Simulation summary

crystal; space group; method; remark; magnetic moment per formula unit [μB]
SrPb₂As₂ (strontium lead arsenide); No. 166; r²SCAN+rVV10; -; 0.00
Mn₃PdS₆ (manganese palladium sulfide); No. 148; DFT (r2SCAN); -; 0.00
Dy2S3; Pnma; DFT-PBE; 4f moments left out; 0.00
Y₃HfN₄ (yttrium hafnium nitride); No. 65; DFT (r2SCAN); -; 0.00
Re5Co; Cmmm; DFT (r2SCAN); -; 0.00
Co2NiCu; P21/m; BEEF-vdW; another spin order may be lower; 3.70
Fe₇Pt intermetallic; No. 229; DFT-PBEsol; -; 18.72
In₂Ge (indium germanide); No. 2; DFT (r2SCAN); -; 0.00
CsLi₂Cl₃ (cesium lithium chloride); No. 115; r²SCAN+rVV10; -; 0.00
NaRh₂NbO₆ (sodium rhodium niobium oxide); No. 1; DFT (r2SCAN); -; 0.00
AuScO₂ (gold scandium oxide); No. 166; hybrid DFT (HSE06); -; 0.00
orthorhombic CuGeO₃; -; r²SCAN+D3(BJ); other calculations of this phase find no net moment; 1.0
Na₂Cr₂SnS₆ (sodium chromium tin sulfide); No. 12; DFT (r2SCAN); -; 0.00
CaCu5-type Cu₅Y; -; DFT (r2SCAN); -; 0.00
Sr₃Bi₄O₉ (strontium bismuth oxide); No. 9; hybrid DFT (HSE06); -; 0.00
CsTa3SnSb4; P6/mmm; r²SCAN+rVV10; -; 0.00